{"compound": "V5Te8", "space_group": "C2/m, #12", "method": "r²SCAN+rVV10", "elastic stiffness C11 [GPa]": 74.6, "elastic stiffness C12 [GPa]": 33.3, "elastic stiffness C13 [GPa]": 39.4, "elastic stiffness C22 [GPa]": 108, "elastic stiffness C23 [GPa]": 29.8, "elastic stiffness C33 [GPa]": 102}
{"compound": "Hf0.71Al0.22Sc0.07O1.237N0.412 glass", "method": "r²SCAN+rVV10", "remark": "a learned potential made the glass", "density (d) [g/cm³]": 8.332, "Young's modulus [GPa]": 167.883, "mean cationic coordination number ⟨CN⟩": 5.772, "average bond length [Å]": 2.078, "energy of formation ΔE_f [eV per atom]": -3.103}